Simulation summary

Crystal, Symmetry, System, Theory, Remark, Result
Lu2Si2O7, C2/m, Zr on Lu's site, r2SCAN with HSE06 band edges, -, "no-phonon line energy for hole trapping by the defect in charge state 0 5.25 eV; lattice reorganization energy λ (h⁺ capture, initial q = 0) 1.10 eV; average phonon energy ⟨ħω⟩ for hole trapping at a defect of charge 0 78 meV; Huang–Rhys factor S (lower bound, hole capture, q = 0) 14.0; classical energy barrier for hole capture by multiphonon emission at charge 0 3.94 eV; emission peak energy for radiative hole capture in charge state 0 4.16 eV"
Sr3InGa3, C2/m, -, r2SCAN, -, Bader volume averaged over Sr sites 22.5 Å³; Bader volume averaged over In sites 31.8 Å³; Bader volume averaged over Ga sites 34.9 Å³
Co5MnO12, C2/m, -, r2SCAN+U+rVV10, -, Bader volume averaged over Co sites 6.7 Å³; Bader volume averaged over Mn sites 6.7 Å³; Bader volume averaged over O sites 11.6 Å³
Si_Ge at the NiGe(212)/Ge(001) interface, -, sheet concentration of 1.55×10¹⁴ atoms/cm², HSE06, the contact is strongly strained; an idealized interface; the same calculation in r2SCAN failed its lab check, "E(Ge site, interior of Ge) − E(main interface site) 0.34 eV; energy change on moving the impurity from the main interface site to a substitutional site in the third atomic layer of Ge 0.33 eV; energy for Ge-site substitution in the second NiGe atomic layer with respect to the main interfacial site 0.00 eV; relative energy (Ge site in bulk-like NiGe vs. main interface site) 0.05 eV"